## ZrTiSnO6 (P42nm)
r2SCAN results
remark: signs depend on the cell's orientation
SHG tensor component d31: 2.89 pm/V
SHG tensor component d33: 1.35 pm/V

## Sc8As3NS3 (R-3m)
r2SCAN results
wavelength of the dip in reflectivity: 670 nm
R_min at the reflectivity dip: 27 %

## ZnRhF5 (C2/c), Zn-site Dy (DyZn)
r2SCAN with HSE06 band edges results
remark: further charges may be stable
300 K emission peak width (FWHM) for capture of a VBM hole by the 0 charge state: 0.55 eV

## La6RuPdPt2 (R3)
r2SCAN results
mean Bader charge on lanthanum atoms: 1.17 e
mean Bader charge on ruthenium atoms: -1.81 e
mean Bader charge on palladium atoms: -1.49 e
mean Bader charge on platinum atoms: -1.85 e

## Ra(OH)Br (Pnma)
r2SCAN results
mh* along b: 1.5 m_e
effective mass of holes in the c direction: 2.7 m_e
hole mass along the a-axis: 3.5 m_e

## GaP (P42/mnm), at 600 K
r2SCAN results
κL along a: 20 W m⁻¹ K⁻¹
lattice thermal conductivity along the b axis: 20 W m⁻¹ K⁻¹
lattice thermal conductivity along the c axis: 28 W m⁻¹ K⁻¹

## Ga3AlTeSe3 (P3m1)
r2SCAN+D4 results
bulk elastic modulus: 28 GPa

## NdPt4In (F-43m)
r2SCAN results
density of states at the Fermi energy: 0.54 per eV per atom

## La2Cu3Zn5 (P-4m2)
r2SCAN results
imaginary part of the interband dielectric function at 0.5 eV: 99
imaginary part of the interband dielectric function at 0.75 eV: 60
imaginary part of the interband dielectric function at 1 eV: 47
imaginary part of the interband dielectric function at 1.25 eV: 34
imaginary part of the interband dielectric function at 1.5 eV: 22
imaginary part of the interband dielectric function at 2 eV: 15

## Au2CuSi (Imm2)
r2SCAN results
electron occupation of the 5d subshell per gold atom: 9.7
band center ε_5d − EF of occupied Au states: -5.05 eV
electron occupation of the 3d subshell per copper atom: 9.8
band center ε_3d − EF of occupied Cu states: -3.02 eV
electron occupation of the 3p subshell per silicon atom: 3.1
band center ε_3p − EF of occupied Si states: -4.32 eV

## hexagonal NbB2, (10-10) in-plane biaxial strain of -1.6%
HSE06 results
lowest ω_opt(Γ) (< 0 if imaginary): 428.0 cm⁻¹

## KHgSbS3 (C2/c), Mössbauer signal from 121Sb nuclei
r2SCAN+rVV10 results
Sb isomer shift δ (vs. InSb): -2.91 mm/s
Sb Mössbauer quadrupole coupling constant e²qQ: 12.68 mm/s
Sb-site Vzz: -28.9 ×10²¹ V/m²
EFG asymmetry parameter η at the Sb site: 0.08

## ordered Mg0.75Hg0.25S (P-43m), interstitial H atom (H(i)), at the chemical potential limit most favorable to the defect
r2SCAN with HSE06 band edges results
remark: further charges may be stable
formation energy E_f of the defect with charge +1 for a Fermi level at the top of the valence band: -0.45 eV
formation energy E_f of the defect with charge -1 for a Fermi level at the top of the valence band: 4.41 eV

## La2YScO6 (R3)
r2SCAN+D3(BJ) results
E_form: -3.75 eV per atom

## PbLuCuSe3 (Cmcm)
r2SCAN results
energy above the ground-state hull: 0.0 meV/atom
E_coh per atom: 4.24 eV per atom
theoretical density: 8.02 g/cc
formation energy with SOC: -1.096 eV per atom
measured: PbLuCuSe3 (orthorhombic): density = 8.09 g/cm³ (calculated from X-ray cell)

## TaCoSi (F-43m)
HSE06 results
theoretical min. direct gap: 2.283 eV
Voigt–Reuss–Hill shear modulus: 130.7 GPa
modulus of elasticity (Hill average): 329.0 GPa
stiffness matrix element C11: 397.9 GPa
stiffness matrix element C12: 141.4 GPa
stiffness matrix element C44: 132.4 GPa

## Cu2WS4 (P-42m), electrons
r2SCAN + SOC results
Seebeck coefficient S at T = 600 K and doping concentration 1e+18 cm⁻³: -672 μV K⁻¹
Seebeck coefficient S at T = 600 K and doping concentration 1e+19 cm⁻³: -474 μV K⁻¹
Seebeck coefficient S at T = 600 K and doping concentration 1e+20 cm⁻³: -279 μV K⁻¹
Seebeck coefficient S at T = 600 K and doping concentration 1e+21 cm⁻³: -115 μV K⁻¹

## C16H13N3O4 (P-1)
r2SCAN+rVV10 results
nearest-neighbour H–N distance: 1.01 Å
nearest-neighbour C–H distance: 1.08 Å
nearest-neighbour C–N distance: 1.16 Å
nearest-neighbour C–O distance: 1.23 Å
nearest-neighbour O–N distance: 1.23 Å
C–C nearest-neighbor distance: 1.35 Å

## TaP (Fm-3m)
mBEEF results
DOS within ~0.2 eV of EF: 0.641 states/eV per atom
Fermi velocity averaged over the Fermi surface: 7.687 10⁵ m/s
total energy with respect to the I41md structure: 579.1 meV/atom

## Y3Ag3In8 (Immm)
r2SCAN results
abs. cross section per particle volume (small sphere in water, 400–700 nm): 12 μm²/μm³
abs. cross section per particle volume (small sphere in water, 700–1350 nm): 3.6 μm²/μm³

## post-perovskite CaSnO3
MACE-MPA-0 (machine-learned potential) results
E_form: -2.38 eV per atom

## Mg4HfSn4GeF30 (P1)
r2SCAN results
hole polaron level above the VBM: 3.49 eV
hole self-trapping energy: 1.72 eV

## LaCuO2(01-12) deposited on CoAsS(010)
r2SCAN+rVV10 results
work per unit area to separate the interface into two free surfaces: 0.833 J/m^2
shortest interatomic distance across the interface: 2.05 Å
interface dipole: -1.10 eV

## K2LiScCl6 (P21/c)
HSE06 results
theoretical direct band gap: 5.54 eV
theoretical electronic band gap Eg with SOC included: 5.53 eV